Simulation summary

According to r2SCAN meta-GGA, Ca3Mg2Cu2As4 in P-3m1 has an electron effective mass m* of 0.50 m₀.